| Formula | Space group | Method | Remark | Result |
|---|---|---|---|---|
| TaNbC2 | Pmm2 | PBEsol | - | cell volume V 90.72 Å³; number of formula units Z 2 |
| NaCu₄P₃ | R3̄m | LDA | - | cell volume V (hexagonal axes) 363.9 Å³; number of formula units Z 3 |
| Sb₂AsSe | C2/m | HSE06 | - | unit-cell volume (8 atoms) 199.4 Å³; volume per atom 24.92 Å³ |
| Ba2Zn3Sn | Fmmm | r²SCAN | - | cell volume (48 atoms) 1449 Å³ |
| Rb₂Sb₂SSe₃ | P1 | r²SCAN | - | unit cell volume 289.2 Å³; number of formula units Z 1 |
| HfZr₃O₈ | R3̄m | r²SCAN | - | conventional cell volume (hexagonal axes) 393.7 Å³; number of formula units Z 3 |
| Co₃CuAg₂Sn₂ | Pmm2 | PBE | doubtful | conventional cell volume (Z = 1) 124.8 Å³ |
| Zr3AlC2 MAX phase | P63/mmc | PBEsol | - | cell volume V 186.9 Å³; number of atoms in the cell 12 |
| CdGaSbS | Pca2₁ | HSE06+D3 | - | volume of the unit cell (Z = 4) 413.6 Å³ |
| Cd₈Zn₃ReTe₁₂ | P1 | r2SCAN+rVV10 | - | cell volume 773.5 Å³; number of atoms in the cell 24 |
| GaAl₄AsSb₄ | R3m | r²SCAN | - | volume of the unit cell (hexagonal axes) 844.2 Å³; number of atoms in the cell 30; volume per atom 28.14 Å³ |
| cesium aluminate (CsAlO₂) | Fd3̄m | PET-MAD-S 1.6 (machine-learned potential) | - | volume of the unit cell 535.8 Å³; number of formula units Z 8 |
| TiTa | Cmmm | EAM (force field) | - | volume of the unit cell (20 atoms) 358.1 Å³ |
| W₂MoN₃ | P6̄2m | PBE | - | unit cell volume (Z = 1) 61.76 Å³ |
| ZrTa₃C₄ | C2/m | PET-OMat-S (machine-learned potential) | - | unit-cell volume (Z = 4) 371.6 Å³ |
| Ca₂Bi₂TeCl₅ | R3m | r2SCAN+rVV10 | - | cell volume V (hexagonal axes) 1804 Å³; number of atoms in the cell 60; volume per atom 30.06 Å³ |